Simulation summary

r2SCAN+D3(BJ) run on SnHgAgLiS3Te (Cm) (remark: doubtful: it includes the strain energy of another functional's geometry) finished: energy difference ΔE with respect to the P1 ordered configuration = 43.18 meV per atom